{"formula": "Yb5Ge3", "sg": "P6_3/mcm, no. 193", "xc": "r2SCAN meta-GGA", "μ_0M_s [T]": 0.078, "spin polarisation P(EF) [%]": -73}
{"formula": "Mn2(CO3)3 (manganese(III) carbonate)", "sg": "P1, no. 1", "xc": "r2SCAN+U", "μ_0M_s [T]": 0.26}